Computed values

At the r2SCAN level, Ca3Ni7B2 (space group R-3m) shows a u_rms of Ca along c at 298 K of 0.085 angstrom, a root-mean-square displacement of calcium perpendicular to the c axis at 298 K of 0.090 angstrom, a u_rms of Ni along c at 298 K of 0.074 angstrom, a root-mean-square displacement of nickel perpendicular to the c axis at 298 K of 0.074 angstrom, a u_rms of B along c at 298 K of 0.078 angstrom and a root-mean-square displacement of boron perpendicular to the c axis at 298 K of 0.080 angstrom.

According to r2SCAN, Mn(N2H4)(SO4) (space group Pccn) has a H rms displacement from equilibrium along a, ⟨u_a²⟩^(1/2), at 298 K of 0.218 angstrom, an RMS atomic displacement (H, b axis, 298 K) of 0.181 angstrom, a u_rms of H along c at 298 K of 0.234 angstrom, a S rms displacement from equilibrium along a, ⟨u_a²⟩^(1/2), at 298 K of 0.098 angstrom, an RMS atomic displacement (S, b axis, 298 K) of 0.091 angstrom and a u_rms of S along c at 298 K of 0.086 angstrom.

At the r2SCAN level, Zr(SO4)2 (space group Pnma) shows a Zr rms displacement from equilibrium along a, ⟨u_a²⟩^(1/2), at 298 K of 0.068 angstrom, an RMS atomic displacement (Zr, b axis, 298 K) of 0.070 angstrom, a u_rms of Zr along c at 298 K of 0.071 angstrom, a S rms displacement from equilibrium along a, ⟨u_a²⟩^(1/2), at 298 K of 0.068 angstrom, an RMS atomic displacement (S, b axis, 298 K) of 0.073 angstrom and a u_rms of S along c at 298 K of 0.078 angstrom.

At the r2SCAN level, Ba3ZnRu2O9 (space group P-3m1) shows a u_rms of Ba along c at 298 K of 0.073 angstrom, a root-mean-square displacement of barium perpendicular to the c axis at 298 K of 0.073 angstrom, a u_rms of Zn along c at 298 K of 0.077 angstrom, a root-mean-square displacement of zinc perpendicular to the c axis at 298 K of 0.079 angstrom, a u_rms of Ru along c at 298 K of 0.052 angstrom and a root-mean-square displacement of ruthenium perpendicular to the c axis at 298 K of 0.054 angstrom.

According to r2SCAN+rVV10, Pd(NO3)2 (space group P21/c) has an O rms displacement from equilibrium along a, ⟨u_a²⟩^(1/2), at 298 K of 0.140 angstrom, an RMS atomic displacement (O, b axis, 298 K) of 0.142 angstrom and a u_rms of O along c at 298 K of 0.121 angstrom.

At the r2SCAN level, RhSbS3 (space group Pnma) shows a S rms displacement from equilibrium along a, ⟨u_a²⟩^(1/2), at 298 K of 0.090 angstrom, an RMS atomic displacement (S, b axis, 298 K) of 0.078 angstrom and a u_rms of S along c at 298 K of 0.086 angstrom.